Q: What does r²SCAN+rVV10 give for BaPbBiSb (space group Pmmm)?
A: The flat-surface solar absorptance is 26 %, the negative of the ratio of the real to the imaginary part of the permittivity at 532 nm is 1.14, the reflectance R at λ = 532 nm is 72 %, the light transmittance τ_v of a layer of thickness 10 nm under daylight illumination is 26 % and the reflectance contrast between polarisations at 532 nm is 5 points.

Q: What does DFT-r2SCAN give for tetragonal Ir2LuGe2 (space group #139)?
A: The flat-surface solar absorptance is 48 %, the negative of the ratio of the real to the imaginary part of the permittivity at 633 nm is 0.00, the reflectance R at λ = 633 nm is 50 %, the light transmittance τ_v of a layer of thickness 10 nm under daylight illumination is 32 %, the reflectance contrast between polarisations at 633 nm is 7 points and the ratio of the second-largest to the largest principal plasma energy is 0.67.